Simulation summary

| crystal | space group | system | functional | lowest optical phonon at the zone centre (negative if imaginary) [cm⁻¹] |
|---|---|---|---|---|
| N2VY | P63/mmc | with the lattice vectors of YNbN2 | r²SCAN | 79.97 |